| Compound | Space group | System | Theory | Remark | Result |
|---|---|---|---|---|---|
| AlFeLiMo | F-43m | - | DFT-r2SCAN | - | interband absorption edge 0.57 eV; plasmonic quality factor −ε_1/ε_2 at 633 nm 0.18; solar absorptivity of the opaque material 35 %; T_vis of a 10 nm film 14 %; average interband ε₂ between 800 and 2500 nm 42 |
| Rb2S2SeSi | C2/m | - | r2SCAN+rVV10 | - | energy above the convex hull 0.0 meV per atom; cohesive energy of the solid 3.82 eV/atom; ρ_calc 3.14 g cm⁻³ |
| F8NaRb2U | I-4m2 | - | r2SCAN+U | - | volume per atom 17.5 Å³/atom |
| As2CaIn4Sb2Sr | P-3m1 | - | HSE06+D3 | - | volume per atom 28.7 Å³/atom |
| La9B3C6Br5 | Pmmn | - | DFT-r2SCAN | - | volume per atom 22.4 Å³/atom |
| ordered Mg0.5Zn0.5O | P4/mmm | -3% strain applied along the [110] axis | DFT (LDA) | - | E(ε) − E(0) 6.348 meV per atom; uniaxial normal stress (compression negative) -7.697 GPa |
| Pt5RhZr2 | Pbam | - | DFT-r2SCAN | - | volume per atom 16.0 Å³/atom |
| BiCdS2Br | C2/m | interstitial H | r2SCAN with HSE06 band edges | further charges may be stable | ZPL (h⁺ capture at q = -1) 2.13 eV; d_FC (hole capture, initial charge state -1) 0.90 eV; ⟨ħω⟩ (h⁺ capture, initial q = -1) 26 meV; classical barrier ΔE_b for non-radiative hole capture in the -1 charge state 0.42 eV; PL peak position for radiative hole capture by the -1 charge state 1.23 eV; FWHM at room temperature of the luminescence from hole capture by a centre of charge -1 0.53 eV |
| SrNi2Ge | P63/mmc | (10-11) surface, ending in half a plane of Ge over Ni | DFT-r2SCAN | - | perpendicular relaxation of the outermost germanium atoms away from the slab's central plane -0.18 angstrom |
| elpasolite F6K2NaSc | - | - | DFT-HSE06 | - | computed lowest direct bandgap 9.20 eV |
| Br6NpRb2 | P4/mnc | - | r2SCAN+U | - | unsigned on-site spin magnetic moment (Np, w/ SOC) 2.83 Bohr magnetons |
| Cl4CoPd | C2/c | - | r2SCAN+U+rVV10 shifted to the HSE06 gap | - | direct absorption edge (α = 1 μm⁻¹) 3.10 eV; computed onset–gap separation (E_onset − E_gap) 0.30 eV; direct absorption edge (α = 10 μm⁻¹) 4.24 eV; coefficient of direct absorption for 589 nm light 0.00 per μm; ideal solar cell efficiency for a 0.5 μm thick absorber with direct absorption only 4.0 % |
| Zr3V2Ga6 | Pmmn | - | DFT-r2SCAN | - | electronic density of states at the Fermi level N(E_F) 0.40 per eV per atom |
| Al3CaGdO7 | P21 | - | DFT-r2SCAN | - | absolute value of the nuclear quadrupole coupling constant of gadolinium 613 MHz; highest zero-field quadrupole resonance frequency of the Gd nuclei 310 MHz |
| I3NiSc3 | P21/m | - | r2SCAN+rVV10 | - | formation energy from the elements -0.99 eV/atom |
| CrF6In2Li | Fm-3m | - | r2SCAN+U | - | net magnetization 0.30 μB/atom |